At the TASK level, Ag2HgI4 (space group P-42m) shows a computed E_g^dir − E_g (TASK) of 0.10 eV.
At the TASK level, Ca(SCN)2 (space group P21/c) shows a computed E_g^dir − E_g (TASK) of 0.11 eV.
According to TASK, LuOF (space group F-43m) has a computed E_g^dir − E_g (TASK) of 0.15 eV.
According to TASK, Li4SiS4 (space group P42/nmc) has a computed E_g^dir − E_g (TASK) of 0.03 eV.
At the TASK level, Li2ZnCl4 (space group I4/mmm) shows a computed E_g^dir − E_g (TASK) of 0.51 eV.
At the TASK level, Sr(SCN)2 (space group C2/m) shows a computed E_g^dir − E_g (TASK) of 0.11 eV.
At the TASK level, BeV2O6 (space group C2) shows a computed E_g^dir − E_g (TASK) of 0.04 eV.